DFT results

With r²SCAN, we obtain for ScPt2In (space group I4/mmm) an enthalpy of formation of -1.01 eV/atom.
With PBEsol, we obtain for NbWMo$_2$ (space group Fm$\bar{3}$m, no. 225) a bulk modulus B$_0$ of 268 GPa.
With PBE, we obtain for Li$_2$MgB$_2$F$_2$ (space group R3m, no. 160) a D$_{calc}$ of 2.35 g/cm^3, an atomization energy per atom of 4.40 eV/atom and an electronic DOS g(E$_F$) of 0.07 per eV per atom.
With HSE06, we obtain for half-Heusler LiMgBi (space group F$\bar{4}$3m, no. 216) a magnetic moment of 0.00 μ_B/atom.
With r2SCAN+rVV10, we obtain for NaBa$_3$SnSb (space group Pmn2$_1$, no. 31) an enthalpy of formation of -0.90 eV/atom.
Calculations on K$_2$SiTe$_3$ (space group Cmc2$_1$, no. 36) with r²SCAN yield a magnetic moment of 0.00 μ_B/atom.
With r²SCAN, we obtain for CaInAlS$_4$ (space group I$\bar{4}$, no. 82) (remark: without LO-TO splitting) a highest-frequency Γ mode without LO–TO splitting of 447 1/cm.
Calculations on a cadmium atom occupying a copper lattice site (Cd$_{\mathrm{Cu}}$) in CuAlTe$_2$ (space group R$\bar{3}$m, no. 166) (1 in 7) with PBEsol yield a lattice parameter a of 3.984 angstrom, a c lattice constant of 19.38 angstrom, an average nearest-neighbor distance at the 6-coordinate dopant site of 2.911 angstrom and a relative change in volume per atom of 2.383 %.
Calculations on zinc-blende AlP (space group F-43m) with PBEsol (remark: without LO-TO splitting) yield a highest-frequency Γ mode without LO–TO splitting of 436 1/cm. In the lab, it shows a zone-centre TO phonon of 439.4 cm⁻¹ (zincblende, single crystal).
With r²SCAN, we obtain for LiTiPt$_2$ (space group Fm$\bar{3}$m, no. 225) a bandwidth of hyperbolic dispersion of 0.00 eV, a C*$_{ab}$ of 4, a L* of 75, a CIELAB a* of 1, a CIELAB b* of -4 and a smallest principal value of ħω_p of 6.53 eV.
Calculations on RuO3 (space group R-3c) with r²SCAN yield an enthalpy of formation of -0.77 eV/atom.
With PBEsol+D3(BJ), we obtain for a Mg$_3$Zn$_2$O$_5$(001) slab (space group Immm, no. 71) (22.5 Å film) a surface ionization energy of 4.30 eV.
Calculations on TlBiMo$_2$O$_8$ (space group I222, no. 23) with r²SCAN yield a minimum energy separation to the next conduction band for states near the CBM of 0.10 eV, a minimum VB1–VB2 splitting over states near the VBM of 0.32 eV, a magnitude of the exchange splitting of the conduction band edge of 0.00 eV and an energy separation between the VBM and the opposite-spin valence band edge of 0.00 eV.
Calculations on LiAlO$_2$ (space group P6$_3$mc, no. 186) with an optimally tuned hybrid yield a calculated electronic band gap of 10.30 eV.
With r²SCAN, we obtain for SrCa$_2$PN (space group Pnma, no. 62) a D$_{calc}$ of 3.14 g/cm^3 and an atomization energy per atom of 3.99 eV/atom.
With r2SCAN+D4, we obtain for LiNbBr6 (space group R-3) a D$_{calc}$ of 4.31 g/cm^3.